First-principles data

formula	space group	method	result	experiment
Mg4SiGe	P4/mmm	PBEsol	shear modulus (Hill average) 43.33 GPa; Young's modulus (Hill average) 102.7 GPa; highest zone-centre vibration of the computed cell 326.5 cm⁻¹; energy of mixing from Mg2Si and Mg2Ge in the Fm-3m structure 0.087 meV/atom; Poisson's ratio (Hill average) 0.185; longitudinal speed of sound in a polycrystal 6.598 km/s	-
Ca2La2O(BO3)2F2	P-62m, hexagonal	HSE06	theoretical least direct gap 7.03 eV	-
CsYCdSe3	Cmcm, orthorhombic	r²SCAN+rVV10	density 5.09 g/cm³; energy above competing phases -7 meV/atom; cohesive energy 4.04 eV/atom	density 5.114 g/cm³ (orthorhombic, 153 K, calculated from X-ray cell)
CsLi4I3Cl2	P-4m2	r²SCAN+rVV10	density 3.60 g/cm³; energy above competing phases 32 meV/atom; cohesive energy 3.15 eV/atom	-